Cs2RbFe2GaO6 (P21)
functional: hybrid DFT (HSE06)
theoretical E_g: 4.51 eV

magnesium cyanamide (P63/mmc)
functional: DD-r2SCANH
theoretical E_g: 6.52 eV

CaPt3Si2 (P6/mmm)
functional: hybrid DFT (HSE06)
theoretical E_g: 0.00 eV

ScIrRhGa (I-4m2)
functional: hybrid DFT (HSE06)
theoretical E_g: 0.00 eV

Zn3InGaN4 (P1)
functional: DFT (r2SCAN)
theoretical E_g: 0.29 eV

HfMoS3Te (P3m1)
functional: r2SCAN+SOC
theoretical E_g: 0.00 eV

YSnS (P4/nmm)
functional: hybrid DFT (HSE06)
theoretical E_g: 0.00 eV

W2O2I7Br (P1)
functional: hybrid DFT (HSE06)
theoretical E_g: 0.30 eV

K3Na(BO3)2 (P-3m1)
functional: DFT (r2SCAN)
theoretical E_g: 1.05 eV

Rb3SbO4 (I-42m)
functional: hybrid DFT (HSE06)
theoretical E_g: 4.13 eV

SiSeS (P21/c)
functional: hybrid DFT (HSE06)
theoretical E_g: 3.51 eV

La6AsP3Se2 (C2)
functional: rev-vdW-DF2
theoretical E_g: 0.00 eV

CsCaCrF6 (Imma)
functional: hybrid DFT (HSE06)
theoretical E_g: 5.41 eV

Tl2UNpS6 (P21/c)
functional: r2SCAN+rVV10
theoretical E_g: 0.55 eV

Hf3Fe5P4 (Pm)
functional: DFT (r2SCAN)
theoretical E_g: 0.00 eV

ZnSc2Zr (P4/mmm)
functional: r2SCAN+SOC
theoretical E_g: 0.00 eV

Cu2SiSe3 (P21/c)
functional: M11
remark: doubtful: the k-points may have missed a band edge, or a crossing of bands
theoretical E_g: 6.50 eV

Rb3Nb2AsSe11 (Cc), geometry optimized at the r²SCAN+rVV10 level
functional: G₀W₀@r2SCAN, plus r2SCAN's shift by spin-orbit coupling
theoretical E_g: 2.29 eV

SrSiO2(OH)2 (P212121)
functional: hybrid DFT (HSE06)
theoretical E_g: 7.05 eV

BiGeSe4 (C2/m)
functional: r2SCAN+rVV10
theoretical E_g: 0.00 eV

lithium hexafluorostannate (P321), biaxial ε_∥ = +2%, (10-10) plane
functional: GW (G₀W₀@PBEsol)
theoretical E_g: 9.60 eV

WSbBi (I4/mmm), ε_[001] = +1.6%, uniaxial
functional: rev-vdW-DF2
theoretical E_g: 0.00 eV

MgCu2SiSe4 (Pmn21), -1% uniaxial strain along [010]
functional: hybrid DFT (HSE06)
theoretical E_g: 2.16 eV

NbAu4, (0001)-oriented film, ≈12-Å-thick layer, film plane {111} in the underlying cubic frame, outermost Au exchanged for Hg
functional: HSEsol
theoretical E_g: 0.00 eV